r²SCAN run on Cs2LiBiO4 (space group No. 11) finished: magnetic moment per atom = 0.00 Bohr magnetons per atom
r²SCAN run on YZnSi (space group No. 194) finished: solar absorptance of a flat surface = 53 %, localised surface plasmon Q factor (−ε_1/ε_2) for 633 nm light = 0.00, R at 633 nm = 48 %, T_vis (daylight, 10 nm thick film) = 26 %, polarization contrast in reflectance at 633 nm = 12 points, imaginary part of the interband dielectric function averaged over 800–2500 nm = 8.0
r2SCAN+rVV10 run on CdCl2-type CoCl2, 2D sheet, 2-layer finished: energy of cleavage = 0.23 J/m2
MACE-MPA-0 (machine-learned potential) run on In2ScN3 (space group No. 164) finished: Voigt–Reuss–Hill shear modulus = 94.07 GPa, modulus of elasticity (Hill average) = 236.6 GPa, elastic stiffness constant C11 = 311.1 GPa, elastic stiffness constant C12 = 106.6 GPa, elastic stiffness constant C13 = 77.60 GPa, elastic stiffness constant C33 = 319.3 GPa
r²SCAN run on RbFe2O2(PO4) (space group No. 122) finished: ρ_calc = 2.96 g cm⁻³, energy relative to competing phases = 76 meV per atom, E_coh = 5.05 eV per atom
rigid-ion Morse (force field) run on wurtzite ZnO (space group No. 186), +1.2% biaxial strain parallel to (0001) finished: strain energy E_s = 1.844 meV per atom, average in-plane stress (tensile positive) = 2.058 GPa
linear response in r2SCAN run on BaAu2Si2 (space group I4/mmm) finished: λ = 0.63
PBEsol, harmonic run on SrNi3P3 (space group No. 223), element: Sr finished: lowest Γ-point optical phonon frequency (PBEsol, negative if imaginary) = -188 1/cm, GGA-PBEsol frequency of the top Gamma-point phonon excluding the LO shift = 446 1/cm, lowest phonon frequency at cell-doubling q-points (PBEsol, negative if imaginary) = -127 1/cm, largest imaginary phonon frequency from PBEsol (shown as negative, 0 if none) = -188 1/cm, highest phonon frequency calculated with PBEsol = 448 1/cm
r²SCAN run on VMo2B4 (space group Immm) finished: E_form = -0.61 eV per atom
revTPSS run on TiHfCN (space group No. 156) finished: density of electronic states g(E) within roughly 0.2 eV on either side of the Fermi level = 0.394 states/eV per atom, average band velocity magnitude at E_F = 4.091 10⁵ m/s
r²SCAN run on Sc2Al2SiC3O2 (space group No. 156) finished: ρ_calc = 3.51 g cm⁻³, energy relative to competing phases = 84 meV per atom, E_coh = 6.36 eV per atom
GGA-PBEsol run on Ti2AlN MAX phase finished: phonon-induced electrical resistivity parallel to the basal plane at room temperature = 16.56 μΩ·cm, phonon-limited resistivity along the c axis at room temperature = 22.43 μΩ·cm, λ_ep = 0.266, mean free path of electrons at room temperature = 8.686 nm; vs observed: resistivity 25 μΩ cm (300 K, residual resistivity ratio 8.6), resistivity 25 μΩ cm (ceramic)